First-principles data

Pna21 ZnGeN2(100)/P63mc GaN(10-10) interface | r²SCAN+rVV10 | work of separation 3.99 J m⁻² | d_min (film–substrate) 1.89 Å | interface dipole barrier 0.166 eV
Pnnm In4Te3(010)/F-43m YPtSb(110) interface | r²SCAN+rVV10 | work of separation 0.753 J m⁻² | d_min (film–substrate) 2.69 Å | interface dipole barrier 0.252 eV
Fm-3m Pt(111) on P42/mnm RuO2(110), fit 3 | r²SCAN+rVV10 | work of separation 1.83 J m⁻² | d_min (film–substrate) 2.00 Å | contact potential Vc 0.366 eV
C2/m Ni3Sn4(001)/Fm-3m TaN(100) interface | r²SCAN+rVV10 | work of separation 1.97 J m⁻² | d_min (film–substrate) 1.99 Å | contact potential Vc 1.33 eV